{"compound": "Au₆ZnGe", "space_group": "I4/mmm", "method": "r2SCAN meta-GGA", "electric field gradient (EFG) V_zz at zinc nuclei [×10²¹ V/m²]": -2.45, "asymmetry parameter η of the Zn EFG tensor": 0.01, "magnitude of e²qQ/h at the Zn site [MHz]": 7.22, "maximum zinc nuclear quadrupole resonance (NQR) frequency [MHz]": 2.17, "electric field gradient (EFG) V_zz at germanium nuclei [×10²¹ V/m²]": -4.03, "asymmetry parameter η of the Ge EFG tensor": 0.01}
{"compound": "Cs₃KRb₂Se₆", "space_group": "Imm2", "method": "r2SCAN meta-GGA", "remark": "doubtful: it includes the strain energy of another functional's geometry", "E_form [eV atom⁻¹]": -1.10}
{"compound": "Ga₀.₂₅In₀.₇₅As/AlAs heterojunction, (110) orientation, at the in-plane lattice constant of In₀.₃Ga₀.₇As", "method": "HSE06+SOC", "CBO (AlAs − Ga0.25In0.75As) [eV]": 0.721, "VBO (Ga0.25In0.75As − AlAs) [eV]": 0.685, "computed band gap of Ga0.25In0.75As [eV]": 0.495, "computed band gap of AlAs [eV]": 1.90}
{"compound": "Cs₂Pd₂ThTe₄", "space_group": "C2/m", "method": "r2SCAN+rVV10", "Th 5f-band center vs. E_F (occupied states) [eV]": -1.31, "occupation n_5s per Te atom": 1.7, "Te 5s-band center vs. E_F (occupied states) [eV]": -11.11, "occupation n_5p per Te atom": 4.6, "Te 5p-band center vs. E_F (occupied states) [eV]": -2.61}
{"compound": "CsLiLa₂S₄", "space_group": "Cmcm", "method": "r2SCAN+rVV10", "E_form [eV atom⁻¹]": -2.18}
{"compound": "SrCo₂GaN", "space_group": "Cmcm", "method": "r2SCAN meta-GGA", "average Bader charge of Sr [e]": 1.40, "average Bader charge of Co [e]": 0.07, "average Bader charge of Ga [e]": -0.18, "average Bader charge of N [e]": -1.36}
{"compound": "K₂NaBP₂", "space_group": "C2/m", "method": "r2SCAN+rVV10", "c_V(298 K) [J/(g K)]": 0.756}
{"compound": "Cs₂Te₂", "space_group": "Pbam", "system": "conduction electrons", "method": "HSE06+SOC", "900 K Seebeck coefficient when doped to 1e+18 carriers per cubic centimeter [uV/K]": -724, "900 K Seebeck coefficient when doped to 1e+19 carriers per cubic centimeter [uV/K]": -526, "900 K Seebeck coefficient when doped to 1e+20 carriers per cubic centimeter [uV/K]": -329, "900 K Seebeck coefficient when doped to 1e+21 carriers per cubic centimeter [uV/K]": -144}